First-principles data

[DFT-r2SCAN] Cs3BiPa2O9 (P-3m1): volume = 16.8 Å³ per atom